Crystal	Space group	experiment	Functional	Result
trigonal CoPd3Al6	P3m1	-	DFT (r2SCAN)	volume-normalised absorption cross-section of a small spherical particle in water over 400–700 nm 20 μm²/μm³; volume-normalised absorption cross-section of a small spherical particle in water over 700–1350 nm 8.0 μm²/μm³
tetragonal ordered Mg0.5Zn0.5O	I41/amd	Mg0.5Zn0.5O (alloy): band gap 4.5 eV (film, metastable solid solution)	DFT (r2SCAN)	calculated bandgap 2.6 eV